Simulation summary

Formula	Symmetry	Method	Plasma energy ħω_p [eV]	RMS Fermi velocity [×10⁵ m/s]	Figure of merit ρ0λ [×10⁻¹⁶ Ω m²]	Lowest plasma frequency ωp [eV]	Largest principal plasma frequency [eV]	ρλ product along the best axis [×10⁻¹⁶ Ω m²]
La3Pd7P4	C2/m	r2SCAN meta-GGA	2.48	3.69	33.1	1.87	3.22	21.2
Ce6Ru2Hg	C2/m	r2SCAN meta-GGA	1.30	1.03	33.6	1.24	1.37	29.6